Simulation summary

According to r2SCAN meta-GGA, Fe2AlGe (space group No. 123) has a calculated density of 7.14 g/cm^3.
According to r2SCAN meta-GGA, BeCdSi2P4 (space group I-4) has a calculated density of 3.31 g/cm^3, a formation energy ΔEcp relative to the most competing phases of 48 meV/atom and a cohesive energy of 3.79 eV/atom.
According to r2SCAN+rVV10, amorphous tantalum niobium oxide (Nb/(Ta+Nb) = 0.08) (remark: a learned potential made the glass) has a mass density (ρ) of 7.076 g/cm^3, a Young's modulus of elasticity of 85.849 GPa, an average coordination number of the cations of 5.643, an average bond length d_avg of 1.957 Å and a ΔEf of -3.006 eV/atom.
According to r2SCAN meta-GGA, La4Cu3Au (space group No. 25) has a calculated density of 7.58 g/cm^3.